Computed values

Calculations on triclinic CdZn3Ca2Se4Te2 (P1) with r²SCAN yield a mean atomic volume of 27.0 Å3/atom.